We ran PET-MAD-S 1.6+D3(BJ) (machine-learned potential) on C6H12Se2 (P-1) and found that its cell volume (40 atoms) is 417.6 Å³. When BaSrYWO6 (P-1) is calculated with r2SCAN+rVV10, the cell volume (20 atoms) is 285.6 Å³.